## CrCo₇ [P-6m2]
DFT (r2SCAN) results
lightness (L*): 87
color coordinate a*: 0.00
CIELAB b* (+ yellow, − blue): 0.00
chroma C*: 0.00

## Nb₄Mo₃Ir [Pmmm]
DFT (r2SCAN) results
lightness (L*): 84
color coordinate a*: 1
CIELAB b* (+ yellow, − blue): 7
chroma C*: 7

## lanthanum monophosphide [P6₃/mmc]
r²SCAN+rVV10 results
lightness (L*): 64
color coordinate a*: 0.00
CIELAB b* (+ yellow, − blue): -3
chroma C*: 3

## Y5CuTe4 [I4/m]
r²SCAN+rVV10 results
lightness (L*): 60
color coordinate a*: 6
CIELAB b* (+ yellow, − blue): 2
chroma C*: 6